Computed values

BaSrAg2Zn2 in P-3m1 was studied in PET-OMAD-S (machine-learned potential), where its unit cell volume equals 158.1 Å³ and its number of formula units Z equals 1. Within HSE12s+SOC, TiNbC2 in R3m is found to have a cell volume V (hexagonal axes, 12 atoms) of 128.6 Å³. wurtsalt ZnZrN2 in P3m1 was studied in LDA, where its cell volume V equals 46.56 Å³ and its number of formula units Z equals 1. Within r2SCAN+rVV10, NaBaLaCl6 in P3 is found to have a unit-cell volume (Z = 1) of 230.7 Å³. Within PET-OMat-S (machine-learned potential), Rb2NiS2 in Immm is found to have a unit-cell volume of 254.8 Å³ and a number of atoms in the cell of 10. CaMg7Zn16As16 in C2/m was studied in r2SCANh, where its unit cell volume (80 atoms) equals 1538 Å³. Within PET-OMat-S (machine-learned potential), CoAl in P213 is found to have a unit cell volume of 96.99 Å³, a number of formula units Z of 4 and a volume per atom of 12.12 Å³. ZrBeC in P6_3/mmc was studied in r²SCAN, where its volume of the conventional unit cell equals 62.22 Å³, its number of atoms in the cell equals 6 and its volume per atom equals 10.37 Å³. Within r2SCAN+SOC, Ag4Pb in C2/m (remark: doubtful: the cells may differ in a second way, such as a distortion that only some of them made, so their differences needn't come from the stated change) is found to have a unit cell volume (10 atoms) of 195.9 Å³. Within EAM (force field), MoAg2 in Immm is found to have a unit cell volume of 103.8 Å³ and a number of atoms in the cell of 6. MgGa2TiO6 in Pna2_1 was studied in r²SCAN, where its volume of the conventional unit cell (Z = 4) equals 414.0 Å³. Within PET-OMat-S (machine-learned potential), MoGeO4 in I4_1md is found to have a unit-cell volume (24 atoms) of 260.7 Å³. CrNbO5 in Pbcm was studied in r2SCAN+U+rVV10, where its unit-cell volume equals 317.0 Å³ and its number of atoms in the cell equals 28. MnCoPd3Ni3 in P-4m2 was studied in SevenNet-l3i5 (machine-learned potential), where its conventional cell volume equals 103.5 Å³, its number of atoms in the cell equals 8 and its volume per atom equals 12.94 Å³. Within r²SCAN, Hg4Ag4Pd in I4/mmm is found to have a cell volume V of 345.5 Å³ and a number of formula units Z of 2. LuFe2Zn4 in I4/mmm was studied in r²SCAN, where its volume of the unit cell equals 207.1 Å³, its number of formula units Z equals 2 and its volume per atom equals 14.79 Å³. Within r²SCAN, SrPd6As2 in P4/mmm is found to have a volume of the conventional unit cell (Z = 1) of 160.7 Å³. Within r²SCAN, Sc2Pd8Te in P4/mmm is found to have a volume of the unit cell (Z = 1) of 183.9 Å³. PdSnGe in Cmce was studied in r²SCAN, where its volume of the unit cell equals 469.9 Å³, its number of formula units Z equals 8 and its volume per atom equals 19.58 Å³. Within PBEsol, ordered In0.375Ga0.5Al0.125Sb in Pm is found to have a volume of the unit cell of 494.4 Å³ and a number of atoms in the cell of 16. Within PET-OMat-S (machine-learned potential), CdPd5As in P4/mmm is found to have a unit-cell volume (7 atoms) of 116.2 Å³. NbV2MoS6 in R3 was studied in PBEsol, where its cell volume V (hexagonal axes) equals 480.1 Å³, its number of formula units Z equals 3 and its volume per atom equals 16.00 Å³. Within PBEsol, HfTa2Mo in P4/mmm is found to have a unit cell volume of 71.55 Å³ and a number of formula units Z of 1. VCo3Pd2 in C2/m was studied in PBEsol, where its unit cell volume equals 294.5 Å³ and its number of formula units Z equals 4.